With r2SCANh, we obtain for Pb4FeSb6S14 (P2_1/c, monoclinic) a bulk modulus of 29 GPa. Calculations on amorphous Nb12.3La12Hf9O66.7 with r2SCAN+rVV10 (remark: a learned potential made the glass) yield a Cahill-Pohl minimum thermal conductivity at 300 K of 0.80 W/(m K), a Cahill-Pohl minimum thermal conductivity at high temperature of 0.87 W/(m K), a longitudinal speed of sound of 4.61 km/s and a transverse speed of sound of 2.27 km/s.